orthorhombic Er2Ru3Si5 (space group Ibam) by DFT (r2SCAN) → crystallographic density Dx 8.09 g/cm3